At the r2SCAN level, the (001) surface of LaCr2Si2C (P4/mmm) (ending in half a plane of La over Si) shows an outer atoms move out from slab middle (La) of -0.21 Å.
According to r2SCAN, the (100) surface plane of FeNi2Se4 (C2/m) (terminated by Ni over Se) has an outer atoms move out from slab middle (Ni) of -2.58 Å.